## SrPo (strontium polonide) [Fm-3m, cubic], (100)-oriented surface
r2SCAN+rVV10 results
surface electron affinity (semilocal DFT): 2.70 eV
depth of the valence band maximum below the vacuum level in semilocal DFT: 4.49 eV

## CaSn2N2 [R-3m], at 600 K
r2SCAN+rVV10 results
median MFP of heat-carrying phonons: 17 nm
median heat-carrier speed: 2.6 km s⁻¹
median lifetime of heat-carrying phonons: 5.3 ps

## K2Pt(H2O2)(CN)4 [C2/c, monoclinic]
DFT-r2SCAN results
bulk elastic modulus: 19 GPa

## Pr6Pd13Cd4 [Im-3m, cubic]
DFT-r2SCAN results
Pr 5d contribution to N(E_F) in states per eV per Pr atom: 0.55
Pd 4d contribution to N(E_F) in states per eV per Pd atom: 0.089
Cd 4d contribution to N(E_F) in states per eV per Cd atom: 0.006